Calculated properties

| Formula | Space group | Theory | Remark | Result |
|---|---|---|---|---|
| C₂₂H₁₆N₂ | P2₁/c | PET-OMAD-S+D3(BJ) (machine-learned potential) | - | volume of the conventional unit cell 766.4 Å³; number of formula units Z 2 |
| PbSbO₂Br | Cmcm | r2SCANh | - | unit cell volume (Z = 4) 400.8 Å³ |
| In3BAs4 | R3m | DFT-PBEsol | - | volume of the unit cell (hexagonal axes, Z = 3) 589.1 Å³; volume per atom 24.55 Å³ |
| BaScCuSe₃ | Cmcm | DFT-PBEsol | - | unit cell volume (Z = 4) 555.8 Å³ |
| La₂CoGeO₆ | P2₁/c | r2SCAN+U | - | cell volume (Z = 2) 239.6 Å³ |
| Mg₃Y₄Co₂ | P2/m | PET-OMat-S (machine-learned potential) | - | cell volume V (Z = 1) 215.0 Å³ |
| Nb₂Zr₂CN₃ | R-3m | DFT-PBEsol | - | conventional cell volume (hexagonal axes, Z = 3) 272.1 Å³; volume per atom 11.34 Å³ |
| RbCsCaH₄ | I4mm | BLYP | - | volume of the conventional unit cell 332.4 Å³; number of formula units Z 2 |
| cubic tantalum mononitride | - | PBE0 | - | conventional cell volume (8 atoms) 84.08 Å³ |
| Rh₃IrAl₄ | P4/mmm | HISS+SOC | - | unit-cell volume (Z = 1) 103.9 Å³; volume per atom 12.99 Å³ |
| V₂IrCo | R-3m | DFT-r2SCAN | not the ground state; doubtful | unit cell volume (hexagonal axes) 158.4 Å³; number of atoms in the cell 12; volume per atom 13.20 Å³ |
| CaHf₂Ir₂ | I4/mmm | r2SCAN-L | - | unit cell volume 220.9 Å³; number of atoms in the cell 10; volume per atom 22.09 Å³ |